First-principles data

r2SCANh gives BaSn$_3$O$_4$ (P-62c, No. 190) a V/N of 19.4 A^3/atom. r2SCAN+D3(BJ) gives Mo$_2$ReSSe$_5$ (Cm, No. 8) an a of 5.676 Å, a b of 9.798 Å, a c of 6.680 Å, a density ρ of 7.489 g/cm3, an average nearest-neighbor distance of 2.456 Å and a conventional-cell β of 106.0 deg. r2SCAN gives Eu2Pb (Pnma) a Fermi-level density of states of 0.12 per eV per atom. r2SCAN gives Ca$_2$HfO$_4$ (Pbca, No. 61) (absolute temperature 600 K) an a-axis κ$_{ph}$ within one 100 nm crystallite of 2.6 W/mK, a lattice thermal conductivity along the b axis within a single 100 nm grain of 2.4 W/mK and an intragranular κ$_{lat}$ along the c axis (grain size 100 nm) of 2.2 W/mK. r2SCAN gives SrLaNi2Sn4 (Amm2) a wavelength of the dip in reflectivity of 500 nm and a reflectivity at the dip wavelength of 42 %. HSE06 gives C2H7AgN6O (P21/c) a computed energy gap of 4.52 eV. PBE0 predicts that NaIn(TeO$_3$)$_2$ (Pbca, No. 61) has a computed smallest direct gap of 5.13 eV. r2SCAN+rVV10 predicts that Cs$_2$B$_{12}$Br$_{12}$ (R-3, No. 148) has a C15 of -0.8 GPa. HSE06 + SOC predicts that NaTl-type LiGa has an intrinsic electrical conductivity divided by the relaxation time at room temperature of 75 ×10¹⁸ per Ω m s, an intrinsic electrical conductivity divided by the relaxation time at 600 K of 91 ×10¹⁸ per Ω m s and an intrinsic electrical conductivity divided by the relaxation time at 900 K of 110 ×10¹⁸ per Ω m s. HSE06 gives Ra2ThMoO6 (Fm-3m) a magnetic moment of 0.00 Bohr magnetons per atom. r2SCAN + SOC gives Ti$_2$Mn$_3$Ga (P6$_3$/mmc, No. 194) an orbital moment μ$_L$ of Ti for spins parallel to the a axis of -0.007 Bohr magnetons and an orbital moment per Ti atom (M ∥ c) of -0.007 Bohr magnetons. r2SCAN gives Y$_3$ScO$_6$ (R-3, No. 148) a density ρ of 4.80 g/cm3, an energy above the lowest-energy combination of other phases of -5 meV per atom and an E$_{coh}$ per atom of 7.22 eV per atom.